DFT results

According to HSE06, SnWO5 (I4mm) (at 20 GPa) has a calculated bandgap energy of 1.57 eV.
Experiment gives In0.5Al0.5N (alloy, wurtzite, P63mc) an optical gap of 2.56 eV (film, sputtered on sapphire, degenerate n-type 10^20-10^21 cm-3, Burstein-Moss shifted). According to HSE06, ordered In0.5Al0.5N (#156) has a calculated bandgap energy of 2.11 eV.